DFT results

According to r²SCAN, NaAsS2 [P21/c, No. 14] has a magnetic moment per formula unit of 0.00 μB.

According to r²SCAN+rVV10, Cd5TeS4 [P3m1, No. 156] has a net moment per formula unit of 0.00 μB.

At the r²SCAN level, CaCoGe [P4/nmm] shows a total magnetic moment of 0.00 μB per formula unit.

According to r²SCAN+rVV10, Cs2Rb3K4As3 [P-3m1] has a magnetic moment of 0.00 μB per formula unit.